First-principles data

Li4NiPtO6 (C2) by r²SCAN+U → energy above the convex hull 0.0 meV/atom, ρ 6.11 g/cm^3, energy of formation including the spin-orbit interaction -1.599 eV atom⁻¹
NaCu3TiSe4 (P-43m) by r2SCAN → energy above the convex hull 0.0 meV/atom, cohesive energy 3.86 eV atom⁻¹, ρ 4.77 g/cm^3
C$_{4}$H$_{3}$KN$_{2}$O$_{2}$S (P2/c, No. 13) by r²SCAN+rVV10 → energy above the convex hull 85 meV/atom, cohesive energy 5.00 eV atom⁻¹, ρ 2.00 g/cm^3
AuPdNaO$_{4}$ (Imma, No. 74) by r2SCAN → energy above the convex hull 87 meV/atom, cohesive energy 3.49 eV atom⁻¹, ρ 6.98 g/cm^3, energy of formation including the spin-orbit interaction -0.647 eV atom⁻¹
Na2SrPaS4 (I-4m2) by r²SCAN+rVV10 → energy above the convex hull 43 meV/atom, cohesive energy 4.81 eV atom⁻¹, ρ 4.21 g/cm^3, energy of formation including the spin-orbit interaction -1.868 eV atom⁻¹
CdSbS$_{2}$Cl (Pnma, No. 62) by r2SCAN → energy above the convex hull 0.0 meV/atom, cohesive energy 2.90 eV atom⁻¹, ρ 4.63 g/cm^3, energy of formation including the spin-orbit interaction -0.731 eV atom⁻¹
K2NpSnSe4 (P2/m) by r²SCAN+rVV10 → energy above the convex hull 13 meV/atom, cohesive energy 3.97 eV atom⁻¹, ρ 5.24 g/cm^3, energy of formation including the spin-orbit interaction -1.336 eV atom⁻¹
braunite (Mn$_{7}$SiO$_{12}$) by r²SCAN+U → energy above the convex hull 0.0 meV/atom, ρ 4.77 g/cm^3; vs expt.: density 4.77 g/cm³ (braunite, single crystal, measured density)
AuCu$_{2}$NaCl$_{8}$ (P2/m, No. 10) by r²SCAN+rVV10 → energy above the convex hull 49 meV/atom, cohesive energy 2.86 eV atom⁻¹, ρ 3.75 g/cm^3, energy of formation including the spin-orbit interaction -0.891 eV atom⁻¹
Cu7Mn11O24 (C2/m) by r²SCAN+U → energy above the convex hull 27 meV/atom, ρ 5.44 g/cm^3
SnFeNa$_{2}$S$_{4}$ (I-4, No. 82) by r²SCAN+rVV10 → energy above the convex hull 58 meV/atom, cohesive energy 3.74 eV atom⁻¹, ρ 2.99 g/cm^3, energy of formation including the spin-orbit interaction -0.863 eV atom⁻¹
cubic perovskite ZnAgF$_{3}$ by r2SCAN → energy above the convex hull 33 meV/atom, cohesive energy 3.39 eV atom⁻¹, ρ 6.04 g/cm^3
K$_{2}$TeO$_{3}$ (P-3, No. 147) by r2SCAN → energy above the convex hull 0.0 meV/atom, cohesive energy 3.72 eV atom⁻¹, ρ 3.49 g/cm^3, energy of formation including the spin-orbit interaction -1.626 eV atom⁻¹
TbK$_{2}$IO$_{6}$ (Fm-3m, No. 225) by r2SCAN (remark: 4f levels left out) → energy above the convex hull 0.0 meV/atom, ρ 5.44 g/cm^3, energy of formation including the spin-orbit interaction -1.881 eV atom⁻¹
Rb$_{3}$HPo (Pm-3m, No. 221) by r²SCAN+rVV10 → energy above the convex hull 0.0 meV/atom, cohesive energy 2.25 eV atom⁻¹, ρ 4.36 g/cm^3, energy of formation including the spin-orbit interaction -0.752 eV atom⁻¹
NbBaRbS$_{4}$ (P2$_{1}$/m, No. 11) by r²SCAN+rVV10 → energy above the convex hull 23 meV/atom, cohesive energy 4.84 eV atom⁻¹, ρ 3.43 g/cm^3